DFT results

HSE predicts that SnZnTeO6 (P4_2nm, no. 102) (temperature: 300) has a lattice thermal conductivity in its best direction at 300 K by the Boltzmann equation in HSE06 of 14.47 W/(m K), a mean lattice thermal conductivity with one isotope of each element at 300 K by the Boltzmann equation in HSE06 of 14.93 W/(m K), a share of the heat-carrying phonons' scattering that is by four-phonon collisions at 300 K by the Boltzmann equation in HSE06 of 5.6 %, a free path beyond which half of the heat is carried at 300 K by the Boltzmann equation in HSE06 of 59.6 nm, a lattice thermal conductivity along a at 300 K by the Boltzmann equation in HSE06 of 14.47 W/(m K) and a lattice thermal conductivity along b at 300 K by the Boltzmann equation in HSE06 of 14.47 W/(m K).